Calculated properties

1. orthorhombic TaNi2Ru(1 4 0) slab (space group Ama2, #40), NM calculation: r2SCAN surface energy per unit area 2.76 J/m^2
2. hexagonal W2Pt2C(0001) slab (space group P6_3/mmc, #194): r2SCAN surface energy per unit area 1.74 J/m^2
3. orthorhombic CsCuThTe3(1 3 0) slab (space group Cmcm, #63): r2SCAN+rVV10 surface energy per unit area 0.42 J/m^2
4. trigonal Ti6O(11-24) slab (space group P-31c, #163): r2SCAN surface energy per unit area 2.31 J/m^2
5. tetragonal MgPt5Al2(1 0 0) slab (space group I4/mmm, #139), 6.0 Å thick film: MACE-MPA-0 (machine-learned potential) surface energy per unit area 1.55 J/m^2
6. Li2IrSi3 (space group P63/mmc), (10-10) surface, 12.9 Å film: BLYP (remark: doubtful: it includes the strain energy of another functional's geometry) surface energy per unit area 0.60 J/m^2
7. orthorhombic Ni3O4(0 1 0) slab (space group Cmmm, #65): r2SCAN+U (remark: may be polar) surface energy per unit area 1.37 J/m^2
8. tetragonal Ca3MgIn4(1 1 0) slab (space group P4/mmm, #123), 5.3 Å thick film: PBEsol (remark: doubtful: the cells may differ in a second way, such as a distortion that only some of them made, so their differences needn't come from the stated change) surface energy per unit area 0.63 J/m^2
9. Li4Fe3CoAs4 (space group P-42m), (001) surface, another cut: r2SCAN surface energy per unit area 1.16 J/m^2
10. hexagonal WCo(10-10) slab (space group P6_3/mmc, #194), 12.4 Å thick film: SevenNet-0 (machine-learned potential) surface energy per unit area 3.19 J/m^2
11. tetragonal Sr2Ca2Bi2S(1 0 0) slab (space group I4/mmm, #139), 5.2 Å thick film: HSE12 (remark: doubtful: it includes the strain energy of another functional's geometry) surface energy per unit area 0.45 J/m^2
12. Cu7Al6 (space group R-3m), (10-11) surface, 4.1 Å film: r2SCAN+D3(BJ) surface energy per unit area 1.74 J/m^2
13. CaCu5-type ThNi5(11-22) slab: r2SCAN surface energy per unit area 2.25 J/m^2
14. MnGeO3 (space group C2/c), (110) surface, ending in O over Mn: r2SCAN+U surface energy per unit area 0.77 J/m^2
15. rhombohedral SbPo2Te2(12-35) slab (space group R-3m, #166): r2SCAN+rVV10 surface energy per unit area 0.28 J/m^2
16. cubic Ba6ThO8(1 1 0) slab (space group Fm-3m, #225): r2SCAN surface energy per unit area 0.69 J/m^2
17. SiSe2 (space group Pna21), (010) surface: r2SCAN surface energy per unit area 0.49 J/m^2
18. hexagonal CaNi4B(11-20) slab (space group P6/mmm, #191), NM calculation: PBEsol surface energy per unit area 2.07 J/m^2
19. orthorhombic Al5As3S3(0 1 0) slab (space group Pmm2, #25): r2SCAN surface energy per unit area 0.81 J/m^2
20. triclinic Er4Zr3O12(2 0 -1) slab (space group P-1, #2): r2SCAN surface energy per unit area 1.25 J/m^2
21. monoclinic K4P2S6·4H2O(0 1 0) slab (space group P2_1/c, #14), outermost layer K, subsurface KS: r2SCAN surface energy per unit area 0.27 J/m^2
22. tetragonal Y4InAlSi4(1 1 0) slab (space group P4/m, #83): r2SCAN surface energy per unit area 1.11 J/m^2
23. orthorhombic TiVP(1 0 0) slab (space group Pnma, #62), outermost layer half a plane of P, subsurface V: r2SCAN surface energy per unit area 2.60 J/m^2
24. orthorhombic Bi14O14(TeO3)4Te3(1 0 0) slab (space group Fmm2, #42): r2SCAN+rVV10 surface energy per unit area 0.30 J/m^2
25. hexagonal Zr6CuTe2(10-10) slab (space group P-62m, #189), 6.6 Å thick film: PBEsol surface energy per unit area 1.45 J/m^2
26. orthorhombic ScAlN2(1 2 0) slab (space group Pna2_1, #33): r2SCAN surface energy per unit area 1.91 J/m^2
27. A15 Zr3Au(1 0 0) slab, outermost layer half a plane of Zr, subsurface Zr2Au: r2SCAN surface energy per unit area 1.87 J/m^2
28. cubic PtGaSi(1 1 0) slab (space group F-43m, #216): r2SCAN surface energy per unit area 1.17 J/m^2
29. tetragonal LaOsGe3(2 1 3) slab (space group I4mm, #107): r2SCAN surface energy per unit area 1.32 J/m^2
30. orthorhombic Co3NiCu3(0 1 0) slab (space group Imm2, #44), 8.7 Å thick film: EAM (force field) surface energy per unit area 1.82 J/m^2
31. orthorhombic Nd2Ni2In(0 6 1) slab (space group Cmmm, #65), NM calculation: r2SCAN surface energy per unit area 1.11 J/m^2
32. MgZn3S4 (space group P-43m), (210) surface: r2SCAN+rVV10 surface energy per unit area 0.89 J/m^2